GFN1-xTB (tight binding) gives NbPtSe<sub>4</sub> (P2/m) a conventional cell volume (Z = 1) of 109.4 Å³.